Crystal & Space group & Theory & Result \\
\hline
Nb4N5 & I4/m & r²SCAN & fraction of incident solar radiation absorbed by a flat surface 39 %; light transmittance τv of a layer of thickness 200 nm under daylight illumination 0.0 % \\
BaGe2 (barium digermanide) & P6/mmm & r²SCAN & fraction of incident solar radiation absorbed by a flat surface 47 %; localised surface plasmon Q factor (−ε1/ε2) for 555 nm light 0.00; reflectivity at 555 nm 41 %; reflectance difference between polarizations at 555 nm 31 points; ratio of the two largest principal plasma energies (smaller/larger) 1 \\